Computed values

According to r²SCAN, Ti5MnRu4 (P4/mmm) has a DOS at the Fermi level of 0.33 per eV per atom.
At the r²SCAN level, AuCrSnSe3 (Cmcm) shows a DOS at the Fermi level of 0.23 per eV per atom.
At the r²SCAN level, Ni5CoAs (P4/mmm, tetragonal) shows a DOS at the Fermi level of 0.58 per eV per atom.
According to r²SCAN, AuLaGe (P63mc, hexagonal) has a DOS at the Fermi level of 0.19 per eV per atom.
At the r²SCAN level, Zn6Cu5Pt (Immm, orthorhombic) shows a DOS at the Fermi level of 0.26 per eV per atom.
According to r²SCAN, MnNi5Sb (P4/mmm) has a DOS at the Fermi level of 0.63 per eV per atom.
At the r²SCAN level, NbRhCu (I4mm) shows a DOS at the Fermi level of 0.80 per eV per atom.
At the r²SCAN level, PtNiCoTa (Pmmm, orthorhombic) shows a DOS at the Fermi level of 0.18 per eV per atom.
At the r²SCAN level, In5Mg4Ca (P4/mmm, tetragonal) shows a DOS at the Fermi level of 0.35 per eV per atom.
At the r²SCAN level, Ga4Rh5Mo (P4/mmm, tetragonal) shows a DOS at the Fermi level of 0.43 per eV per atom.
According to r²SCAN, AgFe2Sc8 (Imm2, orthorhombic) has a DOS at the Fermi level of 0.77 per eV per atom.
At the r²SCAN level, MgNbAu2 (P4/mmm) shows a DOS at the Fermi level of 0.66 per eV per atom.
At the r²SCAN level, Sr2Rh3IrGe4 (P-4m2) shows a DOS at the Fermi level of 0.25 per eV per atom.
At the r²SCAN level, GaAg2MgSr (Imm2, orthorhombic) shows a DOS at the Fermi level of 0.53 per eV per atom.
At the r²SCAN level, ZnPdMg4 (I422, tetragonal) shows a DOS at the Fermi level of 0.37 per eV per atom.
At the r²SCAN level, AlZnMg6Ba2 (R-3m, rhombohedral) shows a DOS at the Fermi level of 0.42 per eV per atom.
According to r²SCAN, Pd4TiZrHfAs4 (Pm, monoclinic) has a DOS at the Fermi level of 0.10 per eV per atom.
At the r²SCAN level, CoTi2Zr2 (C2/m, monoclinic) shows a DOS at the Fermi level of 1.22 per eV per atom.
According to r²SCAN, Pt2Cu3 (C2/m) has a DOS at the Fermi level of 0.49 per eV per atom.
At the r²SCAN level, Ga2NiSm (Cmmm, orthorhombic) shows a DOS at the Fermi level of 0.51 per eV per atom.
At the r²SCAN level, Cu4Hf3Si4 (Immm, orthorhombic) shows a DOS at the Fermi level of 0.40 per eV per atom.
According to r²SCAN, ZnCu4 (C2/m, monoclinic) has a DOS at the Fermi level of 0.28 per eV per atom.
According to r²SCAN, FeNi9Al2 (P4/mmm) has a DOS at the Fermi level of 0.45 per eV per atom.
At the r²SCAN level, AuNpN (P4/nmm) shows a DOS at the Fermi level of 0.43 per eV per atom.
At the r²SCAN level, V2NpNa3Se6 (C2/m, monoclinic) shows a DOS at the Fermi level of 0.67 per eV per atom.
According to r²SCAN, iridium ditelluride (C2/m, monoclinic) has a DOS at the Fermi level of 0.17 per eV per atom.
According to r²SCAN, Ba2IrAl2 (R-3m) has a DOS at the Fermi level of 0.57 per eV per atom.
At the r²SCAN level, Zn2AuY2 (C2/m, monoclinic) shows a DOS at the Fermi level of 0.79 per eV per atom.
At the r²SCAN level, Zn3PdSc2 (Fmmm, orthorhombic) shows a DOS at the Fermi level of 0.49 per eV per atom.
According to r²SCAN, LaNiAl4 (Pmma) has a DOS at the Fermi level of 0.60 per eV per atom.
According to r²SCAN, Mo5W2 (C2/m, monoclinic) has a DOS at the Fermi level of 0.51 per eV per atom.
At the r²SCAN level, Pt7Ca2 (R-3m, rhombohedral) shows a DOS at the Fermi level of 0.45 per eV per atom.